DFT results

Calculations on Li2CdMnF6 (R3) with r2SCAN+U yield an in-plane (ab) hole effective mass of 32 m0 and a mh* along c of 11 m0. With r²SCAN, we obtain for Rb2Pt(H2O2)(CN)4 (C2/c) a mh* along c of 0.19 m0. With r2SCAN+rVV10, we obtain for RbAgScCl6 (C2) a m*h,b of 2.4 m0 and a hole effective mass along the a axis of 15 m0. With r2SCAN+rVV10, we obtain for HgCdSe2 (P-4m2) an in-plane (ab) hole effective mass of 0.70 m0 and a mh* along c of 0.71 m0. With r2SCAN+rVV10, we obtain for C14H14BrNO5 (P21) a m*h,b of 1.1 m0. Calculations on bismuth zinc oxyborate (Bi2ZnB2O7) (Pba2) with r²SCAN yield a mh* along c of 3.8 m0, a hole effective mass along the a axis of 5.7 m0 and a m*h,b of 8.4 m0. Calculations on AgBrCl6 (P-1) with r2SCAN+rVV10 yield a mh at 6° to the (100) plane normal of 1.1 m0, a valence-band hole effective mass at an angle of 9° to the reciprocal axis c* of 4.9 m0 and a hole effective mass at 6° from the b axis of 8.9 m0. With r2SCAN+rVV10, we obtain for K2ReBr4F2 (C2/m) a mh at 17° to the (100) plane normal of 2.1 m0, a m*h,b of 4.8 m0 and a mh* (17° from c) of 5.5 m0. Calculations on NaCrTiS4 (Cm) with r²SCAN yield a mh* along c of 0.36 m0, a m*h,b of 0.96 m0 and a mh* (⊥ bc plane) of 36 m0. Calculations on LiCaAl3N4 (I41/a) with r²SCAN yield an in-plane (ab) hole effective mass of 1.6 m0 and a mh* along c of 1.6 m0. With r²SCAN, we obtain for CsNi(SCN)3 (P21/c) a hole effective mass along the a axis of 2.3 m0 and an out-of-plane hole effective mass (⊥ ab) of 4.4 m0. Calculations on Cm4O3Br4 (Pmm2) with r2SCAN+rVV10 yield a m*h,b of 1.9 m0 and a hole effective mass along the a axis of 2.4 m0.